Calculated properties

NbSi2Zr (#187) | r2SCAN | cell volume (Z = 1): 72.28 Å³
B4Ni (#166) | PET-OMat-S (machine-learned potential) | volume of the conventional unit cell (hexagonal axes, 15 atoms): 109.4 Å³ | volume per atom: 7.296 Å³
Mn4NiW (#123) | r2SCAN | volume of the conventional unit cell: 81.18 Å³ | number of atoms in the cell: 6
szomolnokite (FeH2O5S) | PBEsol (remark: not the ground state) | conventional cell volume (36 atoms): 362.8 Å³
Hf8Si (I4/mmm) | HSE12 | cell volume (18 atoms): 387.3 Å³
Ca2Cu2Sn3 (#63) | r2SCAN+rVV10 | volume of the conventional unit cell (Z = 4): 636.4 Å³
La3InSi (Pm-3m) | PET-OMat-S (machine-learned potential) | conventional cell volume (5 atoms): 185.9 Å³ | volume per atom: 37.17 Å³
B3C3Lu (#189) | r2SCANh | unit cell volume (Z = 1): 76.37 Å³
HfSnS3Te (P3m1) | vdW-DF3-opt2 | cell volume: 148.6 Å³ | number of atoms in the cell: 6
GaPtS8W4 (#216) | HSE12s | unit cell volume (Z = 4): 1004 Å³ | volume per atom: 17.92 Å³
PbSi5 (#12) | PBEsol | unit cell volume: 545.1 Å³ | number of formula units Z: 4
LaFBr2 (R3m) | rev-vdW-DF2 | unit cell volume (hexagonal axes, Z = 3): 321.2 Å³